Simulation summary

C22H24N4NiO8 in #2 / r²SCAN+rVV10 / shear elastic modulus: 8.6 GPa / elastic modulus: 22.8 GPa / Poisson's ratio: 0.33 / theoretical density: 1.63 g/cm³ / bulk modulus B: 17.7 GPa / elastic anisotropy (universal index): 7.5
BaPt2Cd4 in #136 / r²SCAN / shear elastic modulus: 25.9 GPa / elastic modulus: 69.8 GPa / Poisson's ratio: 0.35 / theoretical density: 10.2 g/cm³ / bulk modulus B: 76.9 GPa / elastic anisotropy (universal index): 0.11
Hf2FeRu in P4/mmm / r²SCAN / shear elastic modulus: 97.0 GPa / elastic modulus: 247 GPa / Poisson's ratio: 0.27 / theoretical density: 13.2 g/cm³ / bulk modulus B: 183 GPa / elastic anisotropy (universal index): 0.40
ScZr3 in Pmm2 / r²SCAN / shear elastic modulus: 46.6 GPa / elastic modulus: 118 GPa / Poisson's ratio: 0.27 / theoretical density: 5.60 g/cm³ / bulk modulus B: 84.6 GPa / elastic anisotropy (universal index): 0.06
linnaeite (Co3S4) / r²SCAN / shear elastic modulus: 65 GPa / elastic modulus: 162 GPa
FeIn2S4 in I-42m / r²SCAN+rVV10 / shear elastic modulus: 19.4 GPa / elastic modulus: 49.9 GPa / Poisson's ratio: 0.29 / theoretical density: 4.08 g/cm³ / bulk modulus B: 38.7 GPa / elastic anisotropy (universal index): 1.7; vs measured: FeIn2S4 (indite, Fd-3m): density 4.67 g/cm³ (calculated from X-ray cell)
Ca5Sn3O in #140 / r²SCAN / shear elastic modulus: 24.0 GPa / elastic modulus: 59.3 GPa / Poisson's ratio: 0.23 / theoretical density: 3.76 g/cm³ / bulk modulus B: 36.9 GPa
Ti2Ta2In in #139 / PBEsol / shear elastic modulus: 68 GPa / elastic modulus: 175 GPa
Li8SnO6 in R-3 / r²SCAN / shear elastic modulus: 68.7 GPa / elastic modulus: 169 GPa / Poisson's ratio: 0.23 / theoretical density: 3.45 g/cm³ / bulk modulus B: 103 GPa / elastic anisotropy (universal index): 0.58
CaDy2Te4 in #10 / r²SCAN+rVV10 / shear elastic modulus: 25 GPa / elastic modulus: 61 GPa
Fe2AsTe3 in #6 / r²SCAN / shear elastic modulus: 69.3 GPa / elastic modulus: 162 GPa / Poisson's ratio: 0.17 / theoretical density: 7.76 g/cm³ / bulk modulus B: 79.6 GPa / elastic anisotropy (universal index): 0.42
Nb6PtIn in #200 / r²SCAN / shear elastic modulus: 72.1 GPa / elastic modulus: 192 GPa / Poisson's ratio: 0.33 / theoretical density: 10 g/cm³ / bulk modulus B: 187 GPa / elastic anisotropy (universal index): 0.34
Ba2Pd3Zn in Pmm2 / r²SCAN / shear elastic modulus: 19.2 GPa / elastic modulus: 51.3 GPa / Poisson's ratio: 0.34 / theoretical density: 6.96 g/cm³ / bulk modulus B: 50.9 GPa / elastic anisotropy (universal index): 0.28
Ag3Bi7S12 in #12 / r²SCAN / shear elastic modulus: 16.2 GPa / elastic modulus: 43.1 GPa / Poisson's ratio: 0.33 / theoretical density: 6.67 g/cm³ / bulk modulus B: 39.7 GPa / elastic anisotropy (universal index): 1.8
Mg2RuH6 in #225 / r²SCAN / shear elastic modulus: 57.4 GPa / elastic modulus: 139 GPa / Poisson's ratio: 0.21 / theoretical density: 3.59 g/cm³ / bulk modulus B: 81.3 GPa / elastic anisotropy (universal index): 0.00
GaPOS3 in #1 / r²SCAN / shear elastic modulus: 20.1 GPa / elastic modulus: 48.7 GPa / Poisson's ratio: 0.21 / theoretical density: 2.79 g/cm³ / bulk modulus B: 26.1 GPa / elastic anisotropy (universal index): 2.1
C5H9Al3FN2O12P3 in P-1 / r²SCAN+rVV10 / shear elastic modulus: 18.4 GPa / elastic modulus: 47.8 GPa / Poisson's ratio: 0.30 / theoretical density: 2.16 g/cm³ / bulk modulus B: 32.1 GPa / elastic anisotropy (universal index): 3.1
LaCF in #12 / r²SCAN+rVV10 / shear elastic modulus: 43 GPa / elastic modulus: 112 GPa
Sc4HfN4 in #166 / r²SCAN / shear elastic modulus: 95.7 GPa / elastic modulus: 240 GPa / Poisson's ratio: 0.26 / theoretical density: 5.91 g/cm³ / bulk modulus B: 163 GPa / elastic anisotropy (universal index): 1.3
NiV2O6 in P-1 / r²SCAN+U / shear elastic modulus: 61 GPa / elastic modulus: 154 GPa
Sc2Ru in I4/mmm / r²SCAN / shear elastic modulus: 50 GPa / elastic modulus: 125 GPa
Sc4AgAl3 in #47 / r²SCAN / shear elastic modulus: 40.4 GPa / elastic modulus: 104 GPa / Poisson's ratio: 0.29 / theoretical density: 3.92 g/cm³ / bulk modulus B: 83.0 GPa / elastic anisotropy (universal index): 5.0
RbCuBr3 in #139 / r²SCAN+rVV10 / shear elastic modulus: 7.5 GPa / elastic modulus: 20.1 GPa / Poisson's ratio: 0.34 / theoretical density: 4.64 g/cm³ / bulk modulus B: 19.9 GPa / elastic anisotropy (universal index): 5.2
BiSc6Se5 in #12 / r²SCAN / shear elastic modulus: 43.8 GPa / elastic modulus: 112 GPa / Poisson's ratio: 0.27 / theoretical density: 5.63 g/cm³ / bulk modulus B: 82.0 GPa / elastic anisotropy (universal index): 1.5